Simulation summary

According to r2SCAN meta-GGA, AgMgF6 (space group P-1) has a mean Ag spin magnetic moment including the spin polarization it induces of 1 Bohr magnetons.

At the r2SCAN meta-GGA level, Co4 Ge2 La1 (space group P42/mnm, no. 136) shows a mean Co spin magnetic moment including the spin polarization it induces of 1.49 Bohr magnetons.